Simulation summary

With r2SCAN, we obtain for VCu₂ [Immm, No. 71] a unit-cell volume of 71.79 Å³ and a number of atoms in the cell of 6.

With r2SCAN, we obtain for CsKZn2P2 [P-3m1] a unit-cell volume of 157.5 Å³, a number of formula units Z of 1 and a volume per atom of 26.25 Å³.

Calculations on HfSn₄S₄Se₆ [P3m1, No. 156] with r2SCAN+rVV10 yield a unit-cell volume (15 atoms) of 372.4 Å³.

With r2SCAN, we obtain for Sc₂PdSi₃ [Fmmm, No. 69] a unit-cell volume of 827.0 Å³ and a number of formula units Z of 8.

With PBEsol, we obtain for RaPdCl6 [R-3m] a unit-cell volume (hexagonal axes) of 608.1 Å³, a number of formula units Z of 3 and a volume per atom of 25.34 Å³.

Calculations on CdZnGeO₄ [Imma, No. 74] with LDA yield a unit-cell volume (Z = 4) of 319.3 Å³ and a volume per atom of 11.40 Å³.

Calculations on Pd₅Ag₂Te [I4mm, No. 107] with HSE03+SOC yield a unit-cell volume of 266.2 Å³ and a number of formula units Z of 2.

Calculations on Er3Co2Ge3 [Cmcm] with r2SCAN yield a unit-cell volume of 589.1 Å³ and a number of atoms in the cell of 32.

Calculations on indium monotelluride [P6₃/mmc, No. 194] with rev-vdW-DF2 yield a unit-cell volume (8 atoms) of 290.7 Å³ and a volume per atom of 36.34 Å³.

With r2SCAN, we obtain for BeGa₂GeN₄ [Pmn2₁, No. 31] a unit-cell volume (16 atoms) of 164.3 Å³.

Calculations on TlBiTe2 [R3m] with r2SCAN yield a unit-cell volume (hexagonal axes) of 434.6 Å³ and a number of atoms in the cell of 12.

With r2SCAN, we obtain for WTa₂Mo₃ [Cmm2, No. 35] a unit-cell volume of 196.9 Å³ and a number of atoms in the cell of 12.

With LDA, we obtain for Ga₃AlAs₄ [Cm, No. 8] a unit-cell volume of 355.7 Å³, a number of formula units Z of 2 and a volume per atom of 22.23 Å³.

Calculations on V₃Co₄Ge₂Si₂ [Immm, No. 71] with HSE06 yield a unit-cell volume (Z = 2) of 265.8 Å³.

With HSE06+D3, we obtain for zirconium dibromide [P6₃/mmc, No. 194] a unit-cell volume of 140.5 Å³ and a number of atoms in the cell of 6.

Calculations on Li₂In₂SSe₃ [C2, No. 5] with MACE-MPA-0 (machine-learned potential) yield a unit-cell volume of 416.0 Å³, a number of atoms in the cell of 16 and a volume per atom of 26.00 Å³.

Calculations on BaSc₂Sn₃ [P6/mmm, No. 191] with r2SCAN yield a unit-cell volume (Z = 1) of 172.3 Å³ and a volume per atom of 28.71 Å³.

Calculations on TaPt₃ [Pmmn, No. 59] with r2SCAN yield a unit-cell volume of 124.7 Å³ and a number of formula units Z of 2.

Calculations on In2PSb [Amm2] with PBEsol yield a unit-cell volume of 586.9 Å³ and a number of formula units Z of 6.

Calculations on Zr₂TiNi₃PdAs₄ [Pm, No. 6] with r2SCAN yield a unit-cell volume of 179.0 Å³, a number of formula units Z of 1 and a volume per atom of 16.27 Å³.

Calculations on MgHfZnGa [Pmmm, No. 47] with PET-OMat-S (machine-learned potential) yield a unit-cell volume (Z = 1) of 71.03 Å³.

Calculations on HfTiGe2O8 [I-4] with BEEF-vdW yield a unit-cell volume of 246.3 Å³ and a number of formula units Z of 2.

With r2SCAN+U, we obtain for U2Np3O10 [P-1] a unit-cell volume of 203.1 Å³, a number of formula units Z of 1 and a volume per atom of 13.54 Å³.

Calculations on Ba₃SSe₂ [P6̄m2, No. 187] with PBE yield a unit-cell volume of 433.0 Å³, a number of formula units Z of 2 and a volume per atom of 36.08 Å³.

Calculations on Li₂HfWO₆ [P4/m, No. 83] with PET-MAD-S 1.6 (machine-learned potential) yield a unit-cell volume of 115.1 Å³ and a number of formula units Z of 1.

With SevenNet-0 (machine-learned potential), we obtain for HfTi₂GeO₈ [Pm, No. 6] a unit-cell volume of 212.4 Å³, a number of atoms in the cell of 12 and a volume per atom of 17.70 Å³.

Calculations on CuZr₂Sb₃ [P4̄m2, No. 115] with LDA yield a unit-cell volume (Z = 1) of 126.2 Å³.

With SevenNet-l3i5 (machine-learned potential), we obtain for CuRh2Pt [I-4m2] a unit-cell volume (Z = 2) of 113.5 Å³.

With MACE-MPA-0 (machine-learned potential), we obtain for Sr₃MgPtO₆ [R3̄c, No. 167] a unit-cell volume (hexagonal axes) of 921.3 Å³ and a number of formula units Z of 6.

With r2SCAN+rVV10, we obtain for Rb₃Ti₃Te₁₁ [P2₁/c, No. 14] a unit-cell volume of 2374 Å³ and a number of formula units Z of 4.

With AM05, we obtain for Ru₂NiAl₃ [P4/mmm, No. 123] a unit-cell volume of 76.70 Å³ and a number of atoms in the cell of 6.

Calculations on CrPd₆Te₂ [I4̄m2, No. 119] with r2SCAN yield a unit-cell volume of 344.5 Å³ and a number of formula units Z of 2.